ZnP2N4(02-21) (R-3), P termination above N, P and ZnN3 by DFT (r2SCAN) -> tensile surface stress τ averaged over in-plane directions 0.9 N/m
Bi3SbSe6 (P21/m), v_Bi, atomic position 2e: 0.42, 0.25, 0.85 by hybrid DFT (HSE06) -> transition level (+3/+1) above E_v 0.29 eV, transition level (+3/+1) below E_c 0.87 eV, transition level (+1/-3) above E_v 0.63 eV, transition level (+1/-3) below E_c 0.53 eV
C11H11CaNO7 (P-1) by r2SCAN+rVV10 -> calculated band-gap energy 2.3 eV
Ca2Ag2Au (C2/m) by DFT (r2SCAN) -> 400–700 nm absorption cross section per volume of a sphere in water in the small-particle limit 32 μm²/μm³, 700–1350 nm absorption cross section per volume of a sphere in water in the small-particle limit 6.2 μm²/μm³
niobium oxytrichloride (P-421m), p-type conduction by r2SCAN+SOC (remark: The holes are so heavy that they may hop rather than move in bands, which the calculation assumes) -> 900 K Seebeck coefficient when doped to 1e+18 carriers per cubic centimeter 888 μV/K, 900 K Seebeck coefficient when doped to 1e+19 carriers per cubic centimeter 690 μV/K, 900 K Seebeck coefficient when doped to 1e+20 carriers per cubic centimeter 492 μV/K, 900 K Seebeck coefficient when doped to 1e+21 carriers per cubic centimeter 294 μV/K
Sr3Mn2N4 (Pnna) by DFT (r2SCAN) -> electron density-of-states effective mass 6.6 m_0, N_C (300 K) 4.2e+20 cm⁻³, energy of the next same-spin conduction band above the lowest conduction band 0.00 eV, valence-band hole effective mass 1.6 m_0, hole DOS mass m_dh 1.6 m_0, VB effective density of states at 300 K 5.2e+19 cm⁻³
Hg8Zn3FeTe12 (P1) by r2SCAN+rVV10 -> shear modulus of elasticity 16 GPa, Young's modulus of elasticity 43 GPa
cuprous chromite(11-20) (R-3m), CuCrO2 termination above CuCrO2 by r2SCAN+U -> Δz of surface Cu (positive away from the slab center) -0.18 Å, Δz of surface Cr (positive away from the slab center) -0.15 Å, Δz of surface O (positive away from the slab center) -0.04 Å
fergusonite lutetium niobate, v_Lu by r2SCAN with HSE06 band edges (remark: further charges may be stable) -> PL band width W(300 K) for electron capture by the 0 state 0.82 eV
Ca5In2Sb6 (Pbam), at T = 600 K by r2SCAN+rVV10 -> ω at 50% κ_ph accumulation (100 nm grains) 38 cm-1, ω at 90% κ_ph accumulation (100 nm grains) 96 cm-1
CaZrN2 (R-3m) by DFT-PBEsol -> K_0 175 GPa
Fr3KBrCl3 (Amm2) by DD-r2SCANH -> calculated E_g^dir 7.174 eV, median energy of optical transitions 13.60 eV
InSb (Cmcm) by HISS -> density of states N(E) averaged over approximately E_F ± 0.4 eV 0.305 states/eV per atom
KTbP4O12 (P21) by DFT (r2SCAN) -> elastic tensor component C46 -3.9 GPa
Fe5Co2 (P-1) by DFT (r2SCAN) -> occupation n_3d per Fe atom 6.8, occupied Fe 3d band centre relative to E_F -2.54 eV, occupation n_3d per Co atom 7.7, occupied Co 3d band centre relative to E_F -2.89 eV
RuAl2 (Fddd), p-type conduction by HSE06+SOC -> (S²σ/τ)_max at T = 300 K 2.4 ×10¹⁰ W/(m K² s), (S²σ/τ)_max at T = 600 K 6.4 ×10¹⁰ W/(m K² s), (S²σ/τ)_max at T = 900 K 14 ×10¹⁰ W/(m K² s)
KTcCl6 (R-3m), strained +3.38% in shear between [1-100] and [11-20] by PET-MAD-S 1.6 (machine-learned potential) -> strain energy 0.250 meV per atom, τ_shear 0.085 GPa
Ga6AlSb7 (Cm), neutral v_Ga (site 6 of 6), supercell size: 42 atoms, reference: pure elements by DFT (LDA) (remark: doubtful: it includes the strain energy of another functional's geometry) -> formation enthalpy 2.3 eV
Mg2Pt3Al (Cmmm) by DFT (r2SCAN) -> Fermi-level density of states g(E_F) in the presence of SOC 0.19 per eV per atom, SOC-corrected cohesive energy 4.70 eV atom⁻¹
AlB5N6 (P3m1), biaxially strained by +2.25% in the (0001) plane by PET-OMAD-S (machine-learned potential) -> lattice thermal conductivity at 300 K, averaged over x, y and z 138.2 W/(m·K), lattice thermal conductivity perpendicular to the c axis at 300 K 174.6 W/(m·K), c-axis phonon thermal conductivity κ_ph at T = 300 K 65.48 W/(m·K), mean phonon thermal conductivity κ_ph at 300 K, excluding phonon-isotope scattering 163.0 W/(m·K)
Rb6SrCl8 (Fm-3m) by r2SCAN+rVV10 -> closest Sr–Cl contact distance 2.89 Å, closest Rb–Cl contact distance 3.26 Å
NiB12H12 (C2/c) by r2SCAN+rVV10 -> mean Bader atomic volume of nickel 10.7 Å3, mean Bader atomic volume of boron 6.8 Å3, mean Bader atomic volume of hydrogen 10.6 Å3
titanium(IV) sulfate (R3) by DFT (r2SCAN) -> effective mass of electrons 15.00 m_0
Na2ZnSn2S6 (Fdd2), structure relaxed with r2SCAN+rVV10 by an optimally tuned hybrid with spin-orbit coupling -> calculated band-gap energy 3.6 eV; vs observed: band gap = 2.71 eV (orthorhombic)
Y2PtTe (R-3m), (11-20) surface, 10.2 Å film by DFT (r2SCAN) -> work function 3.4 eV
aluminum arsenide (P42/mnm) by DFT (r2SCAN) -> K_0 69 GPa; vs observed: AlAs (F-43m): bulk modulus = 75.3 GPa
AlBiS2(11-20) (R-3m), d_slab = 10.5 Å by rev-vdW-DF2 -> calculated E_g^dir 0.820 eV
Sr2RhZn (Amm2) by PET-MAD-S 1.6 (machine-learned potential) -> volume per atom 28 A^3/atom
Na2Li2CoTeO6 (C2) by r2SCAN+U -> abs(m_spin) on Co (SOC) 2.60 Bohr magnetons
C16H19OP (Pc) by r2SCAN+rVV10 -> pressure coefficient of the band gap dE_g/dP -72.0 meV/GPa, calculated volumetric deformation potential of the energy gap 0.90 eV, calculated logarithmic volume derivative of the minimum direct bandgap 0.69 eV, bulk modulus B 12.4 GPa
Tm4CuAg3Hg2 (Amm2) by DFT (r2SCAN) -> mass density 11.19 g/cm3, energy relative to competing phases 69 meV per atom, electronic density of states at the Fermi level N(E_F) 0.75 per eV per atom
chalcopyrite zinc germanium arsenide, Al_Ge, in the growth regime where the defect forms most readily by r2SCAN with HSE06 band edges -> E_form (E_F at midgap) -0.10 eV